Simulation summary

Within r2SCAN, Pd8Bi2Sb in C2/m, no. 12 is found to have an abs(C_Q) for Sb of 84.3 MHz and a frequency of the uppermost Sb NQR line of 25.0 MHz.
Within r2SCAN, TlBe2(BO3)F2 in R32 is found to have an abs(C_Q) for O of 3.70 MHz, a frequency of the uppermost O NQR line of 1.05 MHz, an EFG tensor eigenvalue V_zz for F of 4.90 ×10²¹ V/m² and a fluorine electric field gradient (EFG) asymmetry parameter of 0.00.
La2GeSb in Cmcm, no. 63 was studied in r2SCAN+rVV10, where its abs(C_Q) for Sb equals 5.90 MHz and its frequency of the uppermost Sb NQR line equals 1.76 MHz.
Within r2SCAN, BaAg2BS4 in I-42m is found to have an abs(C_Q) for S of 19.8 MHz and a frequency of the uppermost S NQR line of 9.91 MHz.